When Pt5Ag [Pmmn, #59] is calculated with r²SCAN (remark: the magnetic order is undecided), the total magnetic moment is 0.84 μB/formula unit.

When Zn3Mo2O9 [P21/m] is calculated with r²SCAN, the total spin moment is 0.00 μB/formula unit.

When Mg4ReN4 [P-43m, #215] is calculated with GGA-PBEsol (remark: another spin order may be lower), the magnetic moment per formula unit is 1.87 μB.

When alpha-NaFeO2-type SrHfN2 [R-3m] is calculated with r²SCAN, the total spin moment is 0.00 μB/formula unit.

We ran r2SCAN+U on ferrous titanate [Pna21, #33] and found that its net moment is 0.00 μB/formula unit.

We ran r2SCAN+U on YMn3(BO3)4 [R3, #146] and found that its total magnetic moment per formula unit is 12.0 μB.

When Ta2Ni9Be [P4/mmm] is calculated with r²SCAN, the total magnetic moment per formula unit is 0.00 μB.

We ran HSE on SrIrRhO6 [P-31m, #162] (remark: doubtful: a missing or small moment may come from starting with too little spin, or none; another spin order may be lower) and found that its total magnetization is 0.92 μB per formula unit.

We ran r²SCAN on PdFe8Pt [Cmmm, #65] (remark: another spin order may be lower) and found that its total magnetic moment per formula unit is 22.53 μB.

We ran PBEsol+SOC on DyY2Si6 [R-3m, #166] (remark: another spin order may be lower) and found that its total magnetic moment is 4.27 μB per formula unit.

We ran r²SCAN on IrBO3 [R-3c, #167] and found that its total magnetic moment per formula unit is 0.00 μB.

When CaBeSbH [P3m1, #156] is calculated with GGA-PBE, the net moment per formula unit is 0.00 μB.